According to r2SCAN+rVV10, rhombohedral Si2C3 (space group R3m) (at 4 GPa) (remark: doubtful: the cell's symmetry or starting geometry may have kept it from a lower structure) has a density of states within about 0.2 eV of the Fermi level of 0.121 states/eV per atom.
According to LDA, tetragonal Sc2CoGa (space group P4/mmm) has a density of states within about 0.2 eV of the Fermi level of 0.658 states/eV per atom, a mean Fermi velocity of 3.761 10⁵ m/s and a largest spin moment on one atom of 0.000 μB.
At the LDA level, HfAgSn2 (space group P4/mmm) shows a density of states within about 0.2 eV of the Fermi level of 0.470 states/eV per atom and a mean Fermi velocity of 5.590 10⁵ m/s.
At the optB88-vdW level, tetragonal TiHfNiAu (space group P4mm) (on the lattice of TiTaNiAu) shows a density of states within about 0.2 eV of the Fermi level of 0.608 states/eV per atom and a mean Fermi velocity of 3.504 10⁵ m/s.
According to PBEsol, the (111) surface of L12 ZrPt3 (space group Pm-3m) (4.6 Å film) has a density of states within about 0.2 eV of the Fermi level of 1.016 states/eV per atom.
According to PBEsol, tetragonal CoNb6 (space group I4/mmm) (-0.75% uniaxial strain along [001]) has a density of states within about 0.2 eV of the Fermi level of 1.016 states/eV per atom, an energy relative to the unstrained cell of 0.627 meV/atom and a uniaxial stress, positive in tension of -1.554 GPa.
According to LDA, SrHfPt2 (space group P4/mmm) has a density of states within about 0.2 eV of the Fermi level of 0.529 states/eV per atom and a mean Fermi velocity of 5.248 10⁵ m/s.
According to PBEsol, a (10-11)-oriented surface of hexagonal NiSn (space group P6/mmm) (5.2 Å film) has a density of states within about 0.2 eV of the Fermi level of 0.561 states/eV per atom.
According to HSE06, trigonal SnTiMoS6 (space group P3m1) has a density of states within about 0.2 eV of the Fermi level of 0.141 states/eV per atom.
At the MS0 level, tetragonal LaAu2Sn2 (space group I4/mmm) (on the lattice of LaAu2Ge2) shows a density of states within about 0.2 eV of the Fermi level of 0.270 states/eV per atom.
At the HSE06 level, hexagonal Hf2Al (space group P6_3/mmc) shows a density of states within about 0.2 eV of the Fermi level of 0.617 states/eV per atom, a shear modulus (Hill average) of 67.59 GPa, a Young's modulus (Hill average) of 170.2 GPa, an elastic constant C11 of 208.9 GPa, an elastic constant C12 of 106.3 GPa and an elastic constant C13 of 51.10 GPa.
At the r2SCAN level, VRe (space group R-3m) shows a density of states within about 0.2 eV of the Fermi level of 0.741 states/eV per atom, a mean Fermi velocity of 5.570 10⁵ m/s and an energy relative to the Imma structure of 387.2 meV/atom.